DFT results

According to r2SCAN+rVV10, triclinic CdV₂O₂F₈ (P1̄) has an energy above hull of 0.0 meV/atom, a cohesive energy of 4.68 eV/atom and a density of 4.06 g/cm³.

According to DFT (r2SCAN), monoclinic Hf₂ZrNiPd₃As₄ (Pm) has a states at Fermi level with spin-orbit coupling of 0.09 per eV per atom.

At the r2SCAN+U level, Na3Ca2MoO6 (C2/m) shows a formation energy of -2.44 eV per atom.

According to r2SCAN+rVV10, hexagonal La₃CuGaSe₇ (P6₃) has a mean Bader charge (La) of 1.85 e, a mean Bader charge (Cu) of 0.34 e, a mean Bader charge (Ga) of 1.06 e and a mean Bader charge (Se) of -0.99 e.

According to EAM (force field), Ni4AgCu (Amm2) has a shear modulus (Hill average) of 39.11 GPa, a Young's modulus (Hill average) of 106.1 GPa, a Poisson's ratio (Hill average) of 0.356, a longitudinal speed of sound in a polycrystal of 4.404 km/s, a transverse speed of sound in a polycrystal of 2.082 km/s and an elastic Debye temperature of 300.9 K.

At the r2SCAN+rVV10 level, HgHfSe2 (R-3m) shows an energy above hull of 45 meV/atom, a cohesive energy of 4.32 eV/atom, a density of 8.33 g/cm³ and a formation energy with spin-orbit coupling of -1.092 eV/atom.

At the r2SCAN+rVV10 level, triclinic Ba₂LaGaTe₅ (P1̄) shows a formation energy of -1.58 eV per atom.

According to r2SCAN+rVV10, rhombohedral Y₆Se₃S₂ (R3̄m) has a reflectance (450 nm) of 24 %, a reflectance (550 nm) of 53 %, a reflectance (633 nm) of 66 % and a reflectance (650 nm) of 66 %.

At the DFT (r2SCAN) level, monoclinic yttrium orthoniobate (at 600 K) shows a lattice thermal conductivity (a) of 3.0 W/(m K), a lattice thermal conductivity (b) of 2.3 W/(m K) and a lattice thermal conductivity (c) of 3.0 W/(m K).

At the r2SCAN+U level, monoclinic BaMo₃(BO₃)₄ (C2) shows a bulk over shear modulus of 2.99, a longitudinal sound speed of 6.82 km/s, a transverse sound speed of 3.28 km/s, a mean sound speed of 3.69 km/s, a Debye temperature of 487 K and a minimum lattice thermal conductivity of 1.5 W/(m K).

According to r2SCAN+rVV10, monoclinic Ba₂(O₂)F₂ (C2/m) has a net magnetic moment of 0.00 μB per atom.

According to DFT (r2SCAN), tetragonal Li₃AgO₃ (P4₂/mnm) has an electron density of states mass of 2.6 m_e, an effective density of conduction states at 300 K of 1e+20 per cm³, a distance to the next conduction band of 0.00 eV, a hole mass of 2.3 m_e, a hole density of states mass of 3.7 m_e and an effective density of valence states at 300 K of 1.8e+20 per cm³.

At the DFT (r2SCAN) level, tetragonal TaSiAs (P4/nmm) shows a density of 9.76 g/cm³, an energy above competing phases of -49 meV/atom and a states at Fermi level of 0.24 per eV per atom.

According to HSE06+D3(BJ), Cu2VTe4 (P-42m) has a density of states within about 0.4 eV of the Fermi level of 0.480 states/eV per atom.

According to r2SCAN+rVV10, the (100) tetragonal Mg₅InAl₉Te₂₀ surface (I4̄) has a surface energy of 0.58 J/m².

At the PET-OMAD-S+D3(BJ) (machine-learned potential) level, rhombohedral La₂SiBr₂ (R3̄m) shows a volume of 30.4 Å³ per atom.